Simulation summary

## Ca3O8Sn2Sr [Pm]
MACE-MPA-0 (machine-learned potential) results
shear modulus (VRH average): 56.29 GPa
VRH-averaged elastic modulus E: 144.9 GPa
highest zone-center phonon frequency of the computed cell: 572.2 cm-1
alloy formation enthalpy from the Pbam parent compounds Ca2SnO4 and Sr2SnO4: 6.614 meV per atom
polycrystalline Poisson's ratio ν (Hill average): 0.287
longitudinal sound velocity vl (polycrystalline): 6.218 km s⁻¹

## MgTlSb [P4/nmm]
DFT-PBEsol results
shear modulus (VRH average): 12.24 GPa
VRH-averaged elastic modulus E: 32.77 GPa
second-order elastic constant C11: 61.64 GPa
second-order elastic constant C12: 28.61 GPa
second-order elastic constant C13: 19.75 GPa

## Hg5Zn2Te7 [I-4m2]
PET-OMat-S (machine-learned potential) results
shear modulus (VRH average): 15.71 GPa
VRH-averaged elastic modulus E: 40.97 GPa
second-order elastic constant C11: 60.45 GPa
second-order elastic constant C12: 15.20 GPa
second-order elastic constant C13: 28.85 GPa
second-order elastic constant C33: 46.68 GPa

## Mg3SSe2 [Immm]
DFT-r2SCAN results
shear modulus (VRH average): 49.99 GPa
VRH-averaged elastic modulus E: 121.5 GPa
polycrystalline Poisson's ratio ν (Hill average): 0.215
longitudinal sound velocity vl (polycrystalline): 6.063 km s⁻¹
vt (polycrystal): 3.653 km s⁻¹